Calculated properties

bcc Cr; GGA-PBEsol; volume of the conventional unit cell (2 atoms): 22.22 Å³
Mg4Ag3Al [P4/mmm]; HSE; volume of the conventional unit cell: 149.0 Å³; number of atoms in the cell: 8
ScRuSn2 [I4/mmm]; r²SCAN; volume of the conventional unit cell (16 atoms): 331.0 Å³
WCu4 [C2/m]; r2SCAN+rVV10; volume of the conventional unit cell (Z = 2): 125.7 Å³
W4Te3Se9 [P1]; rVV10; volume of the conventional unit cell: 366.8 Å³; number of atoms in the cell: 16; volume per atom: 22.93 Å³
B1 HoSb; r²SCAN; volume of the conventional unit cell: 238.3 Å³; number of formula units Z: 4
WC-type HfS; PET-MAD-S 1.6 (machine-learned potential); volume of the conventional unit cell (Z = 1): 34.15 Å³
HfGeO4 [I-4m2]; GGA-PBE; volume of the conventional unit cell (Z = 2): 151.2 Å³
Ra3Ba4AcCoHf7O24 [P3]; r²SCAN; volume of the conventional unit cell: 590.4 Å³; number of atoms in the cell: 40
TiCoCu2 [P4mm]; PET-OMat-S (machine-learned potential); volume of the conventional unit cell (4 atoms): 50.60 Å³
SrCdGe2As4 [P1]; r²SCAN; volume of the conventional unit cell (24 atoms): 617.0 Å³
Fe4Co8In3Ga [Pm-3m]; r²SCAN; volume of the conventional unit cell (16 atoms): 203.3 Å³; volume per atom: 12.71 Å³
gamma′-Ni3Al; optB86b-vdW; volume of the conventional unit cell (4 atoms): 44.41 Å³
Ru2NiAl [P4/mmm]; PET-OMat-S (machine-learned potential); volume of the conventional unit cell: 51.54 Å³; number of atoms in the cell: 4; volume per atom: 12.88 Å³
Ti4PtAl7 [Pmmm]; GGA-PBEsol; volume of the conventional unit cell (12 atoms): 186.1 Å³
Y4Cu3AgSn2 [Cm]; r²SCAN; volume of the conventional unit cell: 438.1 Å³; number of formula units Z: 2
LaAgSSe [R-3m]; MACE-MPA-0 (machine-learned potential); volume of the conventional unit cell (hexagonal axes): 615.2 Å³; number of atoms in the cell: 24; volume per atom: 25.63 Å³
schiavinatoite (NbBO4); r²SCAN; volume of the conventional unit cell: 213.1 Å³; number of atoms in the cell: 24
orthorhombic Sr2Si [Pnma]; r²SCAN; volume of the conventional unit cell: 400.6 Å³; number of atoms in the cell: 12
TiTa3Nb2Ge3 [R3]; MS1; volume of the conventional unit cell (hexagonal axes): 477.2 Å³; number of formula units Z: 3; volume per atom: 17.68 Å³
Be2BO3H [R-3c]; HSE; volume of the conventional unit cell (hexagonal axes): 399.9 Å³; number of formula units Z: 6
W4Te3S5 [Cm]; r2SCAN+rVV10; volume of the conventional unit cell: 504.9 Å³; number of atoms in the cell: 24
ZrPtH [P4/nmm]; GGA-PBEsol; volume of the conventional unit cell (6 atoms): 78.06 Å³
SrCu2Ga3 [Cmcm]; r²SCAN; volume of the conventional unit cell (Z = 4): 428.4 Å³